DFT results

MnAg2SbSe4 (Pmn2_1)
functional: r2SCAN+rVV10
occupation n_5p per Sb atom: 2.5
occupation n_4p per Se atom: 4.7
barycentre of the filled part of the Se 4p band referenced to the Fermi energy: -3.21 eV

La4Si4I3 (C2/m)
functional: r2SCAN+rVV10
occupation n_5d per La atom: 2.2
barycentre of the filled part of the La 5d band referenced to the Fermi energy: -2.83 eV
occupation n_4f per La atom: 0.2
barycentre of the filled part of the La 4f band referenced to the Fermi energy: -2.12 eV
occupation n_3p per Si atom: 2.8
barycentre of the filled part of the Si 3p band referenced to the Fermi energy: -3.23 eV

Na2HfSeS2 (C2/m)
functional: r²SCAN
occupation n_5d per Hf atom: 2.5
occupation n_4p per Se atom: 4.9
selenium 4p band centre (filled states only, valence band top at zero): -1.61 eV
occupation n_3p per S atom: 4.9
sulfur 3p band centre (filled states only, valence band top at zero): -2.11 eV

Pt2EuSi2 (P4/nmm)
functional: r²SCAN
occupation n_5d per Eu atom: 2.0
barycentre of the filled part of the Eu 5d band referenced to the Fermi energy: -3.55 eV
occupation n_4f per Eu atom: 6.7
barycentre of the filled part of the Eu 4f band referenced to the Fermi energy: -0.35 eV
occupation n_5d per Pt atom: 8.9
barycentre of the filled part of the Pt 5d band referenced to the Fermi energy: -4.29 eV

Al8Ag4Y (I4/mmm)
functional: r²SCAN
occupation n_4d per Y atom: 2.4
barycentre of the filled part of the Y 4d band referenced to the Fermi energy: -2.46 eV
occupation n_4d per Ag atom: 9.7
barycentre of the filled part of the Ag 4d band referenced to the Fermi energy: -6.58 eV
occupation n_3p per Al atom: 2.3
barycentre of the filled part of the Al 3p band referenced to the Fermi energy: -4.26 eV

Bi5La8As (I-4)
functional: r2SCAN+rVV10
occupation n_6p per Bi atom: 3.6
barycentre of the filled part of the Bi 6p band referenced to the Fermi energy: -2.49 eV
occupation n_4s per As atom: 1.5
barycentre of the filled part of the As 4s band referenced to the Fermi energy: -10.62 eV
occupation n_4p per As atom: 3.7
barycentre of the filled part of the As 4p band referenced to the Fermi energy: -2.78 eV

Tl2CS3 (thallium(I) trithiocarbonate) (C2/c)
functional: r2SCAN+rVV10
occupation n_6s per Tl atom: 1.9
thallium 6s band centre (filled states only, valence band top at zero): -4.07 eV
occupation n_6p per Tl atom: 1.0
occupation n_2p per C atom: 3.1
occupation n_3p per S atom: 4.3
sulfur 3p band centre (filled states only, valence band top at zero): -2.57 eV

Ga6La12C (R-3)
functional: r²SCAN
occupation n_5d per La atom: 2.1
barycentre of the filled part of the La 5d band referenced to the Fermi energy: -1.44 eV
occupation n_4f per La atom: 0.1
barycentre of the filled part of the La 4f band referenced to the Fermi energy: -0.97 eV
occupation n_4s per Ga atom: 1.2
barycentre of the filled part of the Ga 4s band referenced to the Fermi energy: -5.68 eV

C13H13NO4 (C2)
functional: r2SCAN+rVV10
occupation n_2p per N atom: 1.9
nitrogen 2p band centre (filled states only, valence band top at zero): -7.72 eV

InPd9Ti2 (P4/mmm)
functional: r²SCAN
occupation n_3d per Ti atom: 2.6
barycentre of the filled part of the Ti 3d band referenced to the Fermi energy: -2.54 eV
occupation n_4d per Pd atom: 9.3
barycentre of the filled part of the Pd 4d band referenced to the Fermi energy: -2.97 eV
occupation n_5s per In atom: 1.2
barycentre of the filled part of the In 5s band referenced to the Fermi energy: -5.72 eV

BiPoCl (P3m1)
functional: r2SCAN+rVV10
occupation n_6s per Bi atom: 2.0
bismuth 6s band centre (filled states only, valence band top at zero): -10.17 eV
occupation n_6p per Bi atom: 2.5
occupation n_6p per Po atom: 4.1
polonium 6p band centre (filled states only, valence band top at zero): -1.77 eV
occupation n_3p per Cl atom: 5.5

quadruple perovskite Mn7LaO12 (C2/m)
functional: r2SCAN+U
occupation n_5d per La atom: 1.1
barycentre of the filled part of the La 5d band referenced to the Fermi energy: -4.74 eV
occupation n_4f per La atom: 0.2
barycentre of the filled part of the La 4f band referenced to the Fermi energy: -3.60 eV
occupation n_3d per Mn atom: 4.9
barycentre of the filled part of the Mn 3d band referenced to the Fermi energy: -4.68 eV

Ir7NiFe4 (P-3m1)
functional: r²SCAN
occupation n_3d per Fe atom: 6.6
barycentre of the filled part of the Fe 3d band referenced to the Fermi energy: -3.18 eV
occupation n_3d per Ni atom: 8.7
barycentre of the filled part of the Ni 3d band referenced to the Fermi energy: -2.15 eV
occupation n_5d per Ir atom: 8.0
barycentre of the filled part of the Ir 5d band referenced to the Fermi energy: -3.62 eV

suzukiite (VBaSi2O7)
functional: r2SCAN+U
occupation n_5p per Ba atom: 5.9
barium 5p band centre (filled states only, valence band top at zero): -11.61 eV
occupation n_3d per V atom: 3.0
vanadium 3d band centre (filled states only, valence band top at zero): -3.23 eV
occupation n_3p per Si atom: 0.9
silicon 3p band centre (filled states only, valence band top at zero): -6.25 eV

SnFeCo2O6 (R3)
functional: r2SCAN+U
occupation n_5p per Sn atom: 0.9
tin 5p band centre (filled states only, valence band top at zero): -4.75 eV
occupation n_2p per O atom: 5.1
oxygen 2p band centre (filled states only, valence band top at zero): -3.34 eV

BiAc2LiS5 (Cmc2_1)
functional: r²SCAN
occupation n_6s per Bi atom: 1.9
bismuth 6s band centre (filled states only, valence band top at zero): -9.72 eV
occupation n_6p per Bi atom: 2.1
occupation n_6d per Ac atom: 1.7
occupation n_5f per Ac atom: 0.5
actinium 5f band centre (filled states only, valence band top at zero): -3.05 eV

C2H12F5N6Sb (C2/m)
functional: r2SCAN+rVV10
occupation n_2p per N atom: 4.2
nitrogen 2p band centre (filled states only, valence band top at zero): -4.93 eV
occupation n_1s per H atom: 0.5
hydrogen 1s band centre (filled states only, valence band top at zero): -7.38 eV
occupation n_2p per F atom: 5.6
fluorine 2p band centre (filled states only, valence band top at zero): -3.15 eV

PbAl2Se4O12 (P1)
functional: r²SCAN
occupation n_6s per Pb atom: 1.9
lead 6s band centre (filled states only, valence band top at zero): -5.33 eV
occupation n_6p per Pb atom: 0.8
lead 6p band centre (filled states only, valence band top at zero): -2.91 eV
occupation n_3p per Al atom: 0.8
aluminum 3p band centre (filled states only, valence band top at zero): -5.11 eV

Tl2(C2H2O4)(C2O4) (P2_1/c)
functional: r2SCAN+rVV10
occupation n_2p per C atom: 1.9
carbon 2p band centre (filled states only, valence band top at zero): -6.87 eV
occupation n_2p per O atom: 4.7
oxygen 2p band centre (filled states only, valence band top at zero): -3.80 eV

FeHfTaO6 (P42nm)
functional: r2SCAN+U
occupation n_3d per Fe atom: 5.6
iron 3d band centre (filled states only, valence band top at zero): -5.85 eV
occupation n_5d per Hf atom: 1.6
hafnium 5d band centre (filled states only, valence band top at zero): -3.53 eV
occupation n_5d per Ta atom: 2.3
tantalum 5d band centre (filled states only, valence band top at zero): -3.96 eV

Ag3WO3F3 (R3)
functional: r²SCAN
occupation n_2p per F atom: 5.6
fluorine 2p band centre (filled states only, valence band top at zero): -4.52 eV

GaW2Si3 (P4mm)
functional: r²SCAN
occupation n_5d per W atom: 5.3
barycentre of the filled part of the W 5d band referenced to the Fermi energy: -2.67 eV
occupation n_4s per Ga atom: 1.0
barycentre of the filled part of the Ga 4s band referenced to the Fermi energy: -6.66 eV
occupation n_4p per Ga atom: 2.2
barycentre of the filled part of the Ga 4p band referenced to the Fermi energy: -4.30 eV

Zn3CuCa2Ge4 (P-4m2)
functional: r²SCAN
occupation n_3d per Cu atom: 9.8
barycentre of the filled part of the Cu 3d band referenced to the Fermi energy: -3.09 eV
occupation n_3d per Zn atom: 9.9
barycentre of the filled part of the Zn 3d band referenced to the Fermi energy: -7.80 eV
occupation n_4s per Ge atom: 1.7
barycentre of the filled part of the Ge 4s band referenced to the Fermi energy: -8.60 eV

KSrCuBr5 (C2/c)
functional: r2SCAN+U+rVV10
occupation n_3p per K atom: 6.0
potassium 3p band centre (filled states only, valence band top at zero): -11.94 eV
occupation n_3d per Cu atom: 9.4
copper 3d band centre (filled states only, valence band top at zero): -3.21 eV
occupation n_4p per Br atom: 5.7
bromine 4p band centre (filled states only, valence band top at zero): -1.11 eV